* Na$_7$LiO$_4$ [P$\bar{4}$3m, #215]: DFT-PBEsol conventional cell volume 161.7 Å³, number of atoms in the cell 12
* Na2Al2SeS3 [P1]: PET-OMat-S (machine-learned potential) volume of the conventional unit cell 193.1 Å³, number of formula units Z 1
* SrNbF6 [Fm-3m]: DFT (LDA) unit cell volume (Z = 4) 638.8 Å³
* Pb5MgSe3S3 [P4/mmm]: DFT-PBEsol unit cell volume (Z = 1) 312.6 Å³
* Hf2ZrPdNiCuAl3 [Pm]: hybrid DFT (HSE06) volume of the conventional unit cell 148.4 Å³, number of formula units Z 1
* Ga5P2As3 [Imm2]: PET-OMAD-S+D3(BJ) (machine-learned potential) volume of the conventional unit cell 419.1 Å³, number of formula units Z 2, volume per atom 20.96 Å³
* NaB$_{15}$ [Imma, #74]: r2SCANh unit-cell volume (Z = 4) 503.0 Å³
* LaAu [Pnma, #62]: AM05 unit cell volume (Z = 4) 212.5 Å³